## TiTa₂Au (P4mm, No. 99)
r²SCAN results
mean Bader basin volume V_Bader of Ti: 11.0 Å^3
mean Bader basin volume V_Bader of Ta: 17.8 Å^3
mean Bader basin volume V_Bader of Au: 22.9 Å^3